Calculated properties

BaYAgS₂Se [No. 63] was studied in PBEsol, where its volume of the unit cell (Z = 4) equals 589.8 Å³.

Within r2SCAN, CaSnO₃ (calcium metastannate) [No. 148] is found to have a volume of the unit cell (hexagonal axes, Z = 6) of 401.1 Å³.

Within r2SCAN, the Ni-Ir-Pt compound Ni₄Ir₂Pt₃ [No. 12] is found to have a volume of the unit cell (18 atoms) of 238.9 Å³.

Within r2SCAN, Fe₂Co₃Ge (iron cobalt germanide) [No. 164] is found to have a volume of the unit cell of 69.48 Å³ and a number of atoms in the cell of 6.